Computed values

formula	symmetry	system	theory	remark	result
monoclinic MnCoFe6Pt2Ni6	Cm	-	PBEsol+DMFT	-	maximum dynamically screened moment of a d shell in the paramagnetic state 3.257 μ_B; max. d-shell μ_inst 3.494 μ_B
monoclinic Ca2FeMoO6	P2_1/c	(010) surface plane, 5.5 Å film	PBEsol+DMFT	-	maximum dynamically screened moment of a d shell in the paramagnetic state 4.666 μ_B; max. d-shell μ_inst 4.701 μ_B
hexagonal SnSiFe6Ge4	P6/mmm	-	PBEsol+DMFT	-	maximum dynamically screened moment of a d shell in the paramagnetic state 1.009 μ_B; max. d-shell μ_inst 1.922 μ_B; quasiparticle mass renormalisation 2.514
W2NbS6	P-6m2	-	PBEsol+DMFT	-	maximum dynamically screened moment of a d shell in the paramagnetic state 0.200 μ_B; max. d-shell μ_inst 1.689 μ_B; quasiparticle mass renormalisation 1.117
B2 MnPd	Pm-3m	-1% biaxial strain in the (111) plane	PBEsol+DMFT	not the ground state	maximum dynamically screened moment of a d shell in the paramagnetic state 3.916 μ_B; max. d-shell μ_inst 3.999 μ_B
cubic LiMoOsAl	F-43m	+1.2% biaxial strain in the (001) plane	PBEsol+DMFT	-	maximum dynamically screened moment of a d shell in the paramagnetic state 0.042 μ_B; max. d-shell μ_inst 1.748 μ_B; quasiparticle mass renormalisation 1.061
tetragonal TiAu2	I4/mmm	+2.4% biaxial strain in the (100) plane, other dimensions held	PBEsol+DMFT	-	maximum dynamically screened moment of a d shell in the paramagnetic state 0.465 μ_B; max. d-shell μ_inst 1.700 μ_B; quasiparticle mass renormalisation 1.532
tetragonal Pt3Ni	I4/mmm	(100) surface plane, 5.7 Å film	PBEsol+DMFT	-	maximum dynamically screened moment of a d shell in the paramagnetic state 0.651 μ_B; max. d-shell μ_inst 1.067 μ_B
tetragonal Fe5CoAu2N2	I4/mmm	-	PBEsol+DMFT	-	maximum dynamically screened moment of a d shell in the paramagnetic state 1.996 μ_B; max. d-shell μ_inst 2.465 μ_B; quasiparticle mass renormalisation 4.373
SnMoS4	-	sheet, +0.8% biaxial strain in its plane	PBEsol+DMFT	-	maximum dynamically screened moment of a d shell in the paramagnetic state 0.068 μ_B; max. d-shell μ_inst 1.772 μ_B
hexagonal titanium diboride	-	-	PBEsol+DMFT	-	maximum dynamically screened moment of a d shell in the paramagnetic state 0.060 μ_B; max. d-shell μ_inst 1.552 μ_B; quasiparticle mass renormalisation 1.084
tetragonal Zr4NiGa	I422	-	PBEsol+DMFT	-	maximum dynamically screened moment of a d shell in the paramagnetic state 0.055 μ_B; max. d-shell μ_inst 1.042 μ_B; quasiparticle mass renormalisation 1.034